Q: What does DFT-r2SCAN give for a GaN channel with an amorphous Hf0.5Sc0.5O1.5N0.17 dielectric (remark: a learned potential made the glass)?
A: The gate dielectric density is 6.571 g/cm^3 and the electronic dielectric constant of the gate insulator is 4.363.

Task: estimate the DFT-r2SCAN result for amorphous Si0.8Sm0.2O1.9 on GaN (remark: a learned potential made the glass).
Answer: gate dielectric density 3.104 g/cm^3 and electronic dielectric constant of the gate insulator 2.392

Task: estimate the DFT-r2SCAN result for a 4H-SiC channel with an amorphous Ga0.6Ba0.4O1.3 dielectric (remark: a learned potential made the glass).
Answer: gate dielectric density 4.870 g/cm^3 and electronic dielectric constant of the gate insulator 3.148

Q: What does DFT-r2SCAN give for a Ge7Sn channel with an amorphous B0.9Si0.1O1.55 dielectric (remark: a learned potential made the glass; this method failed its lab check)?
A: The gate dielectric density is 1.567 g/cm^3 and the electronic dielectric constant of the gate insulator is 1.916.

Q: What does DFT-r2SCAN give for a 4H-SiC channel with an amorphous Ga0.5Si0.5O1.07N0.46 dielectric (remark: a learned potential made the glass)?
A: The gate dielectric density is 3.483 g/cm^3 and the electronic dielectric constant of the gate insulator is 3.015.

Task: estimate the DFT-r2SCAN result for amorphous B0.7Si0.3O1.65 on 4H-SiC (remark: a learned potential made the glass).
Answer: gate dielectric density 1.84 g/cm^3 and electronic dielectric constant of the gate insulator 2.04